Simulation summary

Hf3Ti3CoTe2 [P-62m]
functional: r2SCAN
absorption of a small sphere in water (400 to 700 nm): 14 μm²/μm³
absorption of a small sphere in water (700 to 1350 nm): 4.0 μm²/μm³

Ca<sub>3</sub>AuSn<sub>2</sub> [P4/mmm]
functional: r2SCAN
absorption of a small sphere in water (400 to 700 nm): 31 μm²/μm³
absorption of a small sphere in water (700 to 1350 nm): 3.3 μm²/μm³

Cr6GaSi [Pm-3]
functional: r2SCAN
absorption of a small sphere in water (400 to 700 nm): 9.4 μm²/μm³
absorption of a small sphere in water (700 to 1350 nm): 3.4 μm²/μm³

Ru<sub>4</sub>Ga<sub>3</sub>Al [Pmmm]
functional: r2SCAN
absorption of a small sphere in water (400 to 700 nm): 23 μm²/μm³
absorption of a small sphere in water (700 to 1350 nm): 5.1 μm²/μm³

Ru5Si3 [Pbam]
functional: r2SCAN
absorption of a small sphere in water (400 to 700 nm): 11 μm²/μm³
absorption of a small sphere in water (700 to 1350 nm): 4.1 μm²/μm³

TaCoCuAl [F-43m]
functional: r2SCAN
absorption of a small sphere in water (400 to 700 nm): 12 μm²/μm³
absorption of a small sphere in water (700 to 1350 nm): 3.3 μm²/μm³

TaNbMn2 [P4/mmm]
functional: r2SCAN
absorption of a small sphere in water (400 to 700 nm): 6.9 μm²/μm³
absorption of a small sphere in water (700 to 1350 nm): 2.0 μm²/μm³

Pd3Au2Zn4 [C2/m]
functional: r2SCAN
absorption of a small sphere in water (400 to 700 nm): 31 μm²/μm³
absorption of a small sphere in water (700 to 1350 nm): 2.7 μm²/μm³

LiPtCd<sub>2</sub> [Fm-3m]
functional: r2SCAN
absorption of a small sphere in water (400 to 700 nm): 34 μm²/μm³
absorption of a small sphere in water (700 to 1350 nm): 2.0 μm²/μm³

CaNi<sub>2</sub>CuGa<sub>4</sub> [R-3m]
functional: r2SCAN
absorption of a small sphere in water (400 to 700 nm): 22 μm²/μm³
absorption of a small sphere in water (700 to 1350 nm): 5.3 μm²/μm³

LaAuZnGa<sub>2</sub> [I-4m2]
functional: r2SCAN
absorption of a small sphere in water (400 to 700 nm): 17 μm²/μm³
absorption of a small sphere in water (700 to 1350 nm): 7.2 μm²/μm³

TaNiGe [P4/nmm]
functional: r2SCAN
absorption of a small sphere in water (400 to 700 nm): 12 μm²/μm³
absorption of a small sphere in water (700 to 1350 nm): 5.2 μm²/μm³